DFT results

formula	space group	method	remark	magnetic moment [μB per formula unit]
TiAl3-type Pd$_{3}$In	I4/mmm	r2SCAN+rVV10	-	0.00
C$_{12}$H$_{10}$Br$_{2}$FeN$_{2}$O$_{6}$	P2$_{1}$/c	r2SCAN+rVV10	-	4.00
Mg$_{2}$TaB$_{4}$	R$\bar{3}$m	r2SCAN	-	0.00
cubic antiperovskite Mg$_{3}$SbN	-	HSE06	-	0.00
K3Au(CN)2	P-3m1	r2SCAN	-	0.00
alpha-NbO(PO$_{4}$)	-	r2SCAN	-	0.00
CsPd$_{2}$AuSe$_{4}$	Cmmm	HSEsol	-	0.00
InGeP	R3m	r2SCAN	-	0.00
YPd$_{2}$As$_{2}$	I4/mmm	PBE	-	0.00
TaMnNi$_{6}$	P4/mmm	AM05	-	4.37
TiMnSn2O8	Immm	r2SCAN	another spin order may be lower	3.0
Ca2Cu9Zn8	R-3m	r2SCAN	-	0.00
TbH$_{2}$O$_{2}$Cl	P2$_{1}$/m	PBEsol+U	not the ground state	6.0
Cs$_{2}$NaVO$_{4}$	P2$_{1}$/m	PBE+U	-	0.00
Mo$_{2}$IrB$_{6}$	Cmcm	r2SCAN	-	0.00
IrTaF$_{9}$	P$\bar{1}$	r2SCAN+D4	the magnetic order is undecided	1.00
Cs3Ce3ThTe8	R-3m	r2SCAN+rVV10	-	3.0
Sc$_{3}$Ag$_{3}$VSe$_{8}$	R$\bar{3}$m	HSE06	another spin order may be lower	1.73
YbSiO$_{3}$	C2/c	r2SCAN	-	0.00
Ni3MnO6	R3	HSE06	-	1.0
NiPdAl$_{3}$	P3m1	r2SCAN	-	0.00
PbAs$_{2}$O$_{6}$	P$\bar{3}$1m	HSEsol	-	0.00
Th2FeAl4Ge2	I4/mmm	r2SCAN	-	0.00
TlAsTe2	R-3m	r2SCAN+rVV10	-	0.00
Ho$_{2}$Ni$_{2}$Bi$_{3}$Sb	P4mm	r2SCAN	4f moments left out	0.00
Tl$_{4}$SnSe$_{3}$	I4cm	r2SCAN+rVV10	-	0.00
Mn(BH4)2	I41/acd	r2SCAN	-	0.00
Sr$_{2}$MnB$_{2}$O$_{6}$	P2$_{1}$/c	PBE+U	-	0.00
Sc$_{2}$In$_{4}$O$_{9}$	P$\bar{3}$c1	HSE06	-	0.00
Mg$_{6}$GaAl$_{2}$	P$\bar{6}$2m	r2SCAN	-	0.00
PdC	R$\bar{3}$m	r2SCAN+rVV10	-	0.00
MnPd	P4/mmm	LAK	doubtful: it relaxed to a cell whose proportions differ from the given one's by over 8%	0.00